Calculations on HfTa3Si2 (space group Fmm2) with r2SCAN yield a spectral width of the hyperbolic region of 0.00 eV, a C* value in CIELAB colour space of 1, a CIE 1976 lightness (L*) of 76, an a* of 1, a b* component in CIE L*a*b* color space of 1 and a lowest of the three principal plasma energies of 2.91 eV.
Calculations on In3Se4 (space group R-3m) with r²SCAN+rVV10 yield a spectral width of the hyperbolic region of 0.81 eV, a C* value in CIELAB colour space of 8, a CIE 1976 lightness (L*) of 60, an a* of -3, a b* component in CIE L*a*b* color space of -8 and a lowest of the three principal plasma energies of 1.20 eV.